{"compound": "Mn5Cr(PO4)6", "space_group": "P1, #1", "method": "r²SCAN+U", "distance to the convex hull [meV per atom]": 48, "mass per unit volume [g/cm³]": 3.47}
{"compound": "Sr4LaY3Te8", "space_group": "R-3m, #166", "method": "DFT-HSE06", "calculated E_g (with SOC) [eV]": 0.00}
{"compound": "Dy2Ni2Sn", "space_group": "P4/mbm, #127", "method": "DFT-r2SCAN", "phonon-limited resistivity at 300 K along the most conductive direction (r2SCAN) [μΩ-cm]": 18.02}
{"compound": "CrFeAl4", "space_group": "P1", "method": "DFT-r2SCAN", "shear modulus [GPa]": 53, "elastic modulus (E) [GPa]": 137}
{"compound": "La3CoSi2", "space_group": "Pnma, #62", "method": "DFT-r2SCAN", "atomic volume [Å³/atom]": 25.5}
{"compound": "Y8Ge5Te", "space_group": "I-4, #82", "method": "DFT-r2SCAN", "intraband plasma frequency [eV]": 1.43, "root-mean-square Fermi velocity [×10⁵ m/s]": 1.96, "ρ_0 × λ [×10⁻¹⁶ Ω m²]": 50.3, "minimum plasma energy ħω_p [eV]": 1.34, "largest principal value of ω_p [eV]": 1.61, "ρ_0λ along the best axis [×10⁻¹⁶ Ω m²]": 40.8}
{"compound": "CaPd9Bi2", "space_group": "P4/mmm, #123", "method": "DFT-r2SCAN", "D(E_F) with spin-orbit interaction [per eV per atom]": 0.28}
{"compound": "ScCoRuSi2", "space_group": "I-4m2, #119", "method": "DFT-r2SCAN", "unscreened Drude plasma energy [eV]": 4.78, "lowest bare plasma energy over all polarisations [eV]": 4.15, "lowest plasmon energy [eV]": 18.46, "quasi-static Q_LSPR (−ε_1/ε_2) at 633 nm": 0.14, "solar absorptance at zero transmittance [%]": 46, "fraction of daylight transmitted by a 10-nm-thick film [%]": 32}
{"compound": "Ti4C3N (01-12)", "space_group": "R-3m, #166", "system": "half a plane of C termination above 2 Ti", "method": "DFT-r2SCAN", "surface energy per unit area [J/m2]": 3.21}
{"compound": "Au4InSn2Sb", "space_group": "I4/mmm, #139", "method": "vdW-DF2", "atomic volume [Å³/atom]": 27.5}
{"compound": "Na2CoGa2O6", "space_group": "C2/m, #12", "method": "r²SCAN+U", "absolute value of eQV_zz/h at the cobalt nucleus [MHz]": 147, "highest zero-field quadrupole resonance frequency of the Co nuclei [MHz]": 31.4, "electric field gradient V_zz at Ga [×10²¹ V/m²]": 3.56, "η_Q(Ga)": 0.20, "absolute value of eQV_zz/h at the gallium nucleus [MHz]": 14.7, "highest zero-field quadrupole resonance frequency of the Ga nuclei [MHz]": 7.41}
{"compound": "LiCu3Si", "space_group": "Cmcm, #63", "method": "the RPA on formation and cohesion (on r²SCAN's orbitals)", "cohesive energy E_coh from ACFDT-RPA [eV per atom]": 3.26, "RPA-calculated E_form [eV per atom]": -0.13}
{"compound": "Ca2Pt3PdAl4", "space_group": "P-4m2, #115", "method": "AM05", "DOS within ~0.4 eV of E_F [states/eV per atom]": 0.481}
{"compound": "HgZn3S4", "space_group": "Pm, #6", "system": "tellurium replacing sulfur (site 5 of 8), 1 in 16", "method": "DFT-r2SCAN", "a [angstrom]": 6.808, "b lattice parameter [angstrom]": 3.915, "lattice constant c [angstrom]": 12.95, "avg. dopant–NN distance (4 neighbors) [angstrom]": 2.604, "change in cell volume per atom [%]": 2.537}
{"compound": "CaHg3Ti4O12", "space_group": "Im-3", "method": "DFT-r2SCAN", "mass per unit volume [g/cm³]": 7.51, "E_compound − E_competing phases [meV per atom]": 50, "cohesive energy (E_coh) [eV per atom]": 5.25}
{"compound": "CuInHfSe4", "space_group": "Imma, #74", "method": "DFT-HSE06", "calculated electronic band gap [eV]": 0.89}
{"compound": "zincblende SiGe", "system": "complex of an interstitial fluorine atom and an interstitial oxygen atom, an ordered alloy", "method": "DFT-HSE06", "remark": "F_i(+1) can rearrange into a lower defect; F_i can rearrange into a lower defect", "pairing energy (Fermi energy at the valence band edge, positive means attraction) [eV]": 0.71}
{"compound": "CSe2", "space_group": "Pa-3, #205", "method": "HISS+SOC", "calculated electronic band gap [eV]": 3.37}
{"compound": "KBaPO4", "space_group": "Pnma, #62", "method": "DFT-HSE06", "calculated minimum vertical gap between the valence and conduction bands [eV]": 6.91, "calculated E_g (with SOC) [eV]": 6.91}
{"compound": "Rh2SbTe", "space_group": "P-6m2, #187", "method": "DFT-r2SCAN", "electric field gradient V_zz at Te [×10²¹ V/m²]": 4.53, "η_Q(Te)": 0.00}
{"compound": "Ca3Ta2O8", "space_group": "C2/c", "method": "DFT-r2SCAN", "formation energy [eV per atom]": -3.28}
{"compound": "SmRuGe", "space_group": "Pnma, #62", "method": "DFT-r2SCAN", "5d-projected local density of states at the Fermi level per eV per samarium atom": 0.59, "4d-projected local density of states at the Fermi level per eV per ruthenium atom": 0.80, "4s-projected local density of states at the Fermi level per eV per germanium atom": 0.020, "4p-projected local density of states at the Fermi level per eV per germanium atom": 0.45}
{"compound": "ZnGa2Se2S2", "space_group": "C2, #5", "method": "DFT-r2SCAN", "stiffness coefficient c11 [GPa]": 103, "stiffness coefficient c12 [GPa]": 37.5, "stiffness coefficient c13 [GPa]": 11.2, "stiffness coefficient c22 [GPa]": 74.5, "stiffness coefficient c23 [GPa]": 36.5, "stiffness coefficient c33 [GPa]": 85.6}
{"compound": "YBO2Te", "space_group": "Cmc2_1, #36", "method": "DFT-r2SCAN", "splitting of the top two valence bands [eV]": 0.66}
{"compound": "Ta4CoP (0 0 1)", "space_group": "P4/mcc, #124", "system": "4 Ta termination above CoP", "method": "DFT-r2SCAN", "workfunction [eV]": 4.46}
{"compound": "Sr2MgAg", "space_group": "P4mm, #99", "method": "DFT-PBEsol", "DOS within ~0.2 eV of E_F [states/eV per atom]": 0.535, "avg. Fermi velocity v_F [10⁵ m/s]": 4.737, "polycrystalline shear modulus in the Voigt-Reuss-Hill approximation [GPa]": 14.08, "modulus of elasticity (Hill average) [GPa]": 35.38, "elastic modulus C11 [GPa]": 42.87, "elastic modulus C12 [GPa]": 13.91}
{"compound": "YMn2GeSi", "space_group": "I4mm", "method": "PBEsol+U", "magnetic moment per atom [μB/atom]": 0.71}
{"compound": "NbPt7", "space_group": "C2/m, #12", "method": "DFT-r2SCAN", "Im ε_inter at ħω = 3 eV": 19, "Im ε_inter at ħω = 5 eV": 6.7}
{"compound": "La2Ga7Al", "space_group": "P-4m2", "method": "DFT-r2SCAN", "stiffness coefficient c11 [GPa]": 82.9, "stiffness coefficient c12 [GPa]": 62.1, "stiffness coefficient c13 [GPa]": 68.7, "stiffness coefficient c33 [GPa]": 103, "stiffness coefficient c44 [GPa]": 47.6, "stiffness coefficient c66 [GPa]": 39.2}
{"compound": "CuCrTeO6", "space_group": "P4_2nm, #102", "method": "r²SCAN+U", "magnetic moment per atom [μB/atom]": 0.11}
{"compound": "LaRh5As2", "space_group": "Immm, #71", "method": "DFT-r2SCAN", "remark": "metallic, and in good metals electrons carry most of the heat", "bulk modulus divided by modulus of rigidity": 2.39, "longitudinal elastic wave velocity (v_l) [km/s]": 5.26, "v_t [km/s]": 2.73, "average sound velocity [km/s]": 3.05, "Debye temperature [K]": 355, "minimum phonon thermal conductivity [W m⁻¹ K⁻¹]": 0.91}
{"compound": "NiGeF4", "space_group": "Pmn2_1, #31", "method": "r²SCAN+U", "hole density-of-states effective mass [m0]": 8.9, "effective valence band density of states (300 K) [per cm³]": 6.7e+20, "ΔE to next VB (same spin) [eV]": 0.00}